DFT results

Task: estimate the OFR2 result for TaNb2Ge6 (C222).
Answer: volume of the conventional unit cell (18 atoms) 286.2 Å³ and volume per atom 15.90 Å³

Q: What does r2SCAN give for MnAs4 (#12)?
A: The unit cell volume (Z = 2) is 212.6 Å³.

Task: estimate the PBE result for GeSi3O8 (#81).
Answer: unit cell volume 186.9 Å³ and number of atoms in the cell 12

Q: What does rev-vdW-DF2 give for SnPbS2 (#123)?
A: The unit-cell volume is 106.8 Å³ and the number of formula units Z is 1.

Q: What does r2SCAN give for HfCuCsS3 (#63)?
A: The conventional cell volume (24 atoms) is 570.7 Å³.

Q: What does r2SCAN give for Ta2Ge (#140)?
A: The cell volume V (12 atoms) is 200.6 Å³.

Q: What does r2SCAN give for ZnLa4Si (#216)?
A: The volume of the conventional unit cell is 2955 Å³, the number of formula units Z is 16 and the volume per atom is 30.78 Å³.

Q: What does r2SCAN give for Pd2Y3 (#148)?
A: The unit-cell volume (hexagonal axes, Z = 9) is 1104 Å³ and the volume per atom is 24.53 Å³.

Q: What does HSE06 give for potassium ditungstate (#14)?
A: The unit cell volume (22 atoms) is 326.4 Å³ and the volume per atom is 14.84 Å³.

Task: estimate the r2SCAN+rVV10 result for C8H10Mn3N8O10 (#14).
Answer: volume of the conventional unit cell (78 atoms) 773.8 Å³

Q: What does LDA give for Pb3CdTe4 (Cmmm)?
A: The unit cell volume is 496.9 Å³ and the number of formula units Z is 2.

Task: estimate the r2SCAN result for SrCaGa4O8 (P21).
Answer: cell volume V 388.9 Å³ and number of atoms in the cell 28

Task: estimate the PET-OMat-S (machine-learned potential) result for NiPt2Fe3 (#123).
Answer: unit cell volume 76.75 Å³, number of atoms in the cell 6 and volume per atom 12.79 Å³

Task: estimate the PBE result for ZnCa3O4 (#44).
Answer: unit cell volume 249.9 Å³ and number of formula units Z 2

Q: What does PBEsol give for t-lanthanum niobate?
A: The unit-cell volume (Z = 4) is 331.6 Å³.

Task: estimate the r2SCAN result for AlRuZrSc (#99).
Answer: conventional cell volume (Z = 1) 72.12 Å³ and volume per atom 18.03 Å³

Task: estimate the MACE-MPA-0 (machine-learned potential) result for AlGa4InN6 (#156).
Answer: cell volume (Z = 1) 146.0 Å³

Task: estimate the GFN1-xTB (tight binding) result for Mo3WS7Se (#156) (remark: doubtful: it relaxed to a cell whose proportions differ from the given one's by over 8%).
Answer: unit cell volume 213.0 Å³, number of formula units Z 1 and volume per atom 17.75 Å³

Q: What does PBEsol give for Ga2CaSr3 (#123)?
A: The cell volume V is 202.5 Å³ and the number of formula units Z is 1.

Q: What does r2SCAN give for Li2Ru12Rh3Pd3 (P-6m2)?
A: The conventional cell volume (Z = 1) is 272.2 Å³.

Q: What does r2SCAN give for MoPd4Ag (Pmmm)?
A: The unit-cell volume (6 atoms) is 91.38 Å³.

Task: estimate the r2SCAN result for PtMo3 (#11).
Answer: cell volume (8 atoms) 123.9 Å³ and volume per atom 15.49 Å³

Q: What does r2SCAN+SOC give for TiHf2Hg (#123)?
A: The unit cell volume (4 atoms) is 80.68 Å³.

Q: What does PET-OMAD-S (machine-learned potential) give for cubic zirconium oxysulfide?
A: The unit cell volume is 182.6 Å³, the number of atoms in the cell is 12 and the volume per atom is 15.22 Å³.

Q: What does r2SCAN give for WYN3 (#161)?
A: The unit cell volume (hexagonal axes) is 366.9 Å³ and the number of formula units Z is 6.

Task: estimate the r2SCAN+D4 result for C4HNBr3 (#2).
Answer: conventional cell volume (Z = 2) 356.9 Å³ and volume per atom 19.83 Å³

Task: estimate the r2SCAN result for NaCu3O2 (Ibam).
Answer: volume of the unit cell (Z = 4) 304.8 Å³

Q: What does r2SCAN give for Sn2Ni3Se2 (#166)?
A: The conventional cell volume (hexagonal axes, Z = 3) is 365.2 Å³.

Task: estimate the HISS result for Ga5N2AsSb2 (#8).
Answer: unit-cell volume (Z = 2) 379.1 Å³

Task: estimate the AM05 result for RuPt (P4/mmm).
Answer: unit cell volume 27.97 Å³ and number of atoms in the cell 2

Task: estimate the RPBE result for cubic cesium hexafluoroaluminate.
Answer: cell volume V (40 atoms) 887.9 Å³ and volume per atom 22.20 Å³

Task: estimate the r2SCAN result for CuTa2Te4 (Pm).
Answer: cell volume V 172.8 Å³ and number of formula units Z 1